{"compound": "AgCNO", "space_group": "No. 11", "method": "PET-MAD-S 1.6+D3(BJ) (machine-learned potential)", "unit-cell volume [Å³]": 112.4, "number of atoms in the cell": 8}
{"compound": "BiMgZr", "space_group": "No. 129", "method": "DFT-r2SCAN", "volume of the conventional unit cell (6 atoms) [Å³]": 146.6}
{"compound": "Cd₃Cl₈Li₂", "space_group": "No. 12", "method": "r2SCAN+rVV10", "unit cell volume [Å³]": 603.2, "number of formula units Z": 2}
{"compound": "Ba2SrCd6N6", "space_group": "P-31m", "method": "DFT-PBEsol", "unit cell volume [Å³]": 256.7, "number of atoms in the cell": 15}